[r²SCAN] BaAg(SeO4)2 (P-1): mean spins with what they induce (Ag) = 1 μB
[HSE06 + spin-orbit coupling] CuInS4Y2 (Cmcm, no. 63), free holes: highest power factor over relaxation time (300 K) = 4.8 ×10¹⁰ W/(m K² s), highest power factor over relaxation time (600 K) = 13 ×10¹⁰ W/(m K² s), highest power factor over relaxation time (900 K) = 22 ×10¹⁰ W/(m K² s)